DFT results

According to r²SCAN and r²SCAN+rVV10, SSe3Si2 (space group Cm) (remark: signs depend on the cell's orientation) has a Pockels coefficient r21 of 0.02 pm/V, a Pockels coefficient r23 of -0.01 pm/V, a Pockels coefficient r33 of -0.01 pm/V and a Pockels coefficient r31 of -0.01 pm/V. According to AK13, BaCaBiF (space group P4/nmm) has a mean electronic dielectric constant ε_∞ of 6.112 and a mean long-wavelength refractive index of 2.472. According to r²SCAN shifted to the HSE06 gap, CrHf2Li2S6 (space group C2/m) has a long-wavelength limit of the optical refractive index n_∞ of 2.71, an electronic dielectric constant of 7.33, a RI at 589 nm of 2.48, a long-wavelength refractive-index anisotropy of 0.565, a birefringence at 589 nm of 0.340 and a photon energy hν at the 1 per micron onset of direct absorption of 1.40 eV. At the DFT-r2SCAN level, BaCuF5 (space group C2/m) shows a shear modulus G of 33.2 GPa, a Young's modulus E of 83.8 GPa, a ν of 0.26, a crystal density of 5.17 g/cc, a hydrostatic bulk modulus of 55.1 GPa and a universal anisotropy index A^U of 1.7. According to DFT (LDA), AgCaTe3Y (space group Cmcm) (remark: doubtful: it includes the strain energy of another functional's geometry) has a formation enthalpy of -1.16 eV/atom. At the DFT-PBEsol level, MoPt3Al2 (space group P4/mmm) shows a lowest Γ-point phonon frequency excluding acoustic modes (imaginary reported as negative) of 49.49 1/cm. According to r²SCAN+rVV10, Au2BiSbSr (space group P21/m) has a DOS at E_F with SOC of 0.24 per eV per atom. According to DFT-r2SCAN, Co8RuS8 (space group Fm-3m) has a Fermi-level DOS projected onto Co 3d orbitals (per eV per Co atom) of 0.53, a Fermi-level DOS projected onto Ru 4d orbitals (per eV per Ru atom) of 0.055 and a Fermi-level DOS projected onto S 3p orbitals (per eV per S atom) of 0.10.